Computed values

When the Ca-Mg-Sn compound CaMgSn (space group P4/nmm, no. 129) is calculated with DFT (r2SCAN), the cell parameter a is 4.625 Å and the lattice parameter c is 7.706 Å.
We ran DFT (LDA) on the (100) face of yttrium scandium antimonide YScSb (space group P4/nmm, no. 129) (4.3 Å film) and found that its work function is 3.47 eV.
We ran DFT (r2SCAN) on MoNiRu (space group P21/m) and found that its optical dielectric constant (real part, 633 nm) is 1.8 and its imaginary part of the relative permittivity at 633 nm is 42.
We ran hybrid DFT (HSE06) on the Co-In compound CoIn (space group Pm-3m, no. 221) and found that its computed bandgap is 0.00 eV.
We ran DFT (r2SCAN) on Ni12Pd2Si7 (space group P-6) and found that its unscreened free-carrier plasma energy ħω_p is 4.12 eV, its minimum unscreened plasma energy over polarizations is 3.68 eV, its lowest bulk plasmon energy is 19.12 eV, its solar absorptance α_s (opaque) is 44 %, its daylight transmittance of a 10 nm film is 25 % and its spectral extent of optical hyperbolicity is 0.00 eV.
When hexagonal CdS is calculated with hybrid DFT (HSE06), the computed direct gap E_g^dir is 2.23 eV. Experiment gives CdS (P63mc) a band gap of 2.42 eV (bulk).
When the barium platinum silver arsenide Ba2Pt4AgAs3 (space group P-4m2, no. 115) is calculated with DFT (r2SCAN), the interband ε_2 at 3 eV is 8.9 and the interband ε_2 at 5 eV is 6.4.
When marcasite-type RuP2 (space group Pnnm) is calculated with GW (G0W0@r2SCAN), the computed bandgap is 0.95 eV. In the lab, RuP2 (Pnnm) shows an optical gap of 0.8 eV (300 K, direct).